compound & space group & method & NN O–H separation [Å] & NN Re–O separation [Å] & NN Ba–O separation [Å] \\
\hline
Ba2 H1 O6 Re1 & Cm, no. 8 & r2SCAN & 0.97 & 1.77 & 2.67 \\